[r²SCAN+U] KTl2WF6 (space group P2_1/c): nearest neighbours (W–F) = 2.08 Å, nearest neighbours (K–F) = 2.58 Å, nearest neighbours (Tl–F) = 2.77 Å
[HSE06] KNa2P (space group Pmmn), +1.5% biaxial strain in the (001) plane, other dimensions held: lowest optical phonon at the zone centre (negative if imaginary) = 51.03 cm⁻¹
[r2SCAN] LaMg2Zn (space group Cmcm): quadrupole coupling size (Mg) = 3.04 MHz, highest NQR line (Mg) = 0.874 MHz, field gradient Vzz (Zn) = -1.46 ×10²¹ V/m², field gradient's asymmetry (Zn) = 0.24, quadrupole coupling size (Zn) = 4.32 MHz, highest NQR line (Zn) = 1.28 MHz
[MS0] Al3CoNi (space group P3m1): volume = 13 Å³/atom
[r²SCAN+rVV10] MnRhSe4 (space group P2/m): resistivity times mean free path along worst axis = 40.1 ×10⁻¹⁶ Ω m²
[r2SCAN] MgZn3O4 (space group Cm), (11-1) surface: surface energy = 1.2 J/m2
[HISS] tin arsenide (space group P6_3/mmc), (10-10) slab, film thickness 6.9 Å: theoretical band gap = 0.0 eV
[r²SCAN+rVV10] antifluorite rubidium sulphide, (3 3 1) slab, Rb termination above S: filled surface states above valence top = 0.28 eV, tensile surface stress averaged over directions = 0.2 N/m
[r²SCAN shifted to the HSE06 gap+SOC] YBiO2F2 (space group P-4m2): refractive index at long wavelengths = 2.08, electronic permittivity = 4.34, refractive index at 589 nm = 2.16, birefringence at long wavelengths = 0.005, birefringence at 589 nm = 0.002, Abbe number = 19
[r2SCAN] Ti8Ni2CuAg (space group I4/mmm): energy of formation = -0.2 eV/atom
[r2SCAN] Cd3BeO4 (space group Pmn2_1): mean electron mass = 0.21 m_e
[r²SCAN+U] Bi12FeO20 (space group I222): energy above hull = 18 meV/atom, density = 9.02 g/cm³, formation energy with spin-orbit coupling = -1.210 eV/atom
[r2SCAN] CaLaInSn (space group F-43m): lattice constant a = 7.811 Å
[r2SCAN] La2Pd5Cu2 (space group P4/mmm): colour CIELAB (L*) = 75, colour CIELAB (a*) = 0.00, colour CIELAB (b*) = 0.00, colour CIELAB (C*) = 0.00
[r²SCAN+rVV10] C18H10N4O4Zn (space group P-1): shear modulus = 6.6 GPa, Young's modulus = 18.0 GPa, Poisson ratio = 0.37, density = 1.86 g/cm³, hydrostatic bulk modulus = 20.3 GPa, universal anisotropy index = 11
[r2SCAN] Mg(BH4)2 (space group F222): electron density of states mass = 0.79 m_e, effective density of conduction states at 300 K = 1.7e+19 per cm³, distance to the next conduction band = 0.40 eV, hole mass = 6.5 m_e, hole density of states mass = 6.4 m_e, effective density of valence states at 300 K = 4.1e+20 per cm³
[r²SCAN+rVV10] C8H4CaO4 (space group P2_1/c): energy above hull = 173 meV/atom, cohesive energy = 5.76 eV/atom, density = 1.71 g/cm³
[r2SCAN] LiZrCu4 (space group F-43m), [110]–[001] shear strain: +3%: lowest optical phonon at the zone centre (negative if imaginary) = 114.8 cm⁻¹
[r²SCAN with HSE06 band edges] BaBi2O6 (space group P-31m), O vacancy: emission width at 300 K (hole capture at charge +1) = 0.54 eV
[r²SCAN+SOC] C14H28N2O12Zn (space group P-1), electrons (remark: The electrons are so heavy that they may hop rather than move in bands, which the calculation assumes): Seebeck coefficient at 300 K (doping 1e+18 per cm³) = -689 μV/K, Seebeck coefficient at 300 K (doping 1e+19 per cm³) = -490 μV/K, Seebeck coefficient at 300 K (doping 1e+20 per cm³) = -291 μV/K, Seebeck coefficient at 300 K (doping 1e+21 per cm³) = -78 μV/K
[r²SCAN+rVV10] Ag2GeTeS2 (space group Imm2), neutral Te vacancy: change of the net moment by a vacancy = 0.00 μB
[r2SCAN] Sr2NbWN5 (space group Cmc2_1): energy above hull = 21 meV/atom, cohesive energy = 5.74 eV/atom, density = 6.39 g/cm³, formation energy with spin-orbit coupling = -1.076 eV/atom
[r2SCAN] Ti2Mo13 (space group P-1): states at the Fermi level per eV per atom of its element (Ti 3d) = 0.54, states at the Fermi level per eV per atom of its element (Mo 4d) = 0.40
[HSE06] LiNbO3-type zinc metagermanate, substitutional B on the Ge site, 1 in every 8 substituted: theoretical widest gap near the Fermi level = 2.945 eV, theoretical gap between filled and empty levels = 0.466 eV, net spin moment of the cell = 1 μB, largest spin moment on one atom = 0.176 μB